Computed values

* Y₂B₃C (space group Imm2): MACE-MPA-0 (machine-learned potential) elastic-constant Debye temperature TD 726.5 K
* MgRh₃Sn₂ (space group Cmmm): DFT-r2SCAN single-crystal elastic constant C44 74.0 GPa, single-crystal elastic constant C55 74.1 GPa, single-crystal elastic constant C66 100 GPa
* Ti₅Nb₂ (space group C2/c): DFT-r2SCAN average Bader charge of Ti 0.42 e, average Bader charge of Nb -1.05 e
* CuInGeSe₄ (space group I4̄), In on the Cu site (In(Cu)): DD-RSH-CAM (remark: further charges may be stable) trap level Et − Ev (+2/0) 1.63 eV, trap depth Ec − Et (+2/0) 0.56 eV
* CdIn₂GeN₄ (space group Pmn2₁): BSE on r2SCAN linear dichroism at the N 1s absorption edge 0.94 Mb, BSE core-exciton binding energy of the first N K-edge peak -3.5 eV
* matlockite-type BaClF (space group P4/nmm): the Bethe-Salpeter equation for an X-ray absorption spectrum (on r2SCAN's bands) σ_abs at the first F K-edge XAS peak (BSE) 2.35 Mb
* ZrFe4Zn (space group F-43m): DFT-r2SCAN shear modulus 50 GPa
* KAuI₄ (space group P2₁/c), (001) surface plane, thickness t = 6.8 Å: DFT-PBEsol γ_surf 0.11 J/m^2
* Na₃Sr₂TaO₆ (space group C2/m): DFT-r2SCAN hole effective mass along a 3.3 m_0, m*h,b 3.5 m_0, effective hole mass along the ab-plane normal 18 m_0
* Hf₄Ru₅Sn (space group P4/mmm): DFT-r2SCAN Hf 5d PDOS per atom integrated over occupied states 2.8, centroid of the occupied Hf 5d PDOS (EF = 0) -3.19 eV, Ru 4d PDOS per atom integrated over occupied states 7.4, centroid of the occupied Ru 4d PDOS (EF = 0) -2.92 eV, Sn 5s PDOS per atom integrated over occupied states 1.2, centroid of the occupied Sn 5s PDOS (EF = 0) -9.17 eV
* Ba6Rh2Ag (space group P-31m): DFT-r2SCAN density of states at the Fermi energy 0.64 per eV per atom
* BaCN2 (space group R-3c), holes: HSE06 + SOC S (600 K, doping 1e+18 cm⁻³) 773 μV K⁻¹, S (600 K, doping 1e+19 cm⁻³) 575 μV K⁻¹, S (600 K, doping 1e+20 cm⁻³) 377 μV K⁻¹, S (600 K, doping 1e+21 cm⁻³) 182 μV K⁻¹
* Cu2FeBr6 (space group C2/c): r2SCAN+U+rVV10 Cu 3d PDOS per atom integrated over occupied states 9.7, centroid of the occupied Cu 3d PDOS (EF = 0) -2.80 eV, Fe 3d PDOS per atom integrated over occupied states 6.0, centroid of the occupied Fe 3d PDOS (EF = 0) -6.64 eV, Br 4p PDOS per atom integrated over occupied states 5.5, centroid of the occupied Br 4p PDOS (EF = 0) -2.79 eV
* Ti₆GaSn (space group Pm3̄): DFT-r2SCAN Js 0.57 T, spin polarization at the Fermi level 33 %
* EuAu₃(CN)₆·3H₂O (space group P6₃/mcm): r2SCAN+rVV10 H quadrupolar coupling magnitude 0.265 MHz, highest nuclear quadrupole resonance frequency of hydrogen 0.208 MHz
* amorphous Sb43Ge24Se26Te7: r2SCAN+rVV10 (remark: a learned potential made the glass; this method failed its lab check; its conductivities tend to be low) κAF at 100 K 0.151 W/m-K, κAF at 150 K 0.158 W/m-K, κAF at 200 K 0.160 W/m-K, κAF at 250 K 0.162 W/m-K, κAF at 400 K 0.163 W/m-K, κAF at 500 K 0.164 W/m-K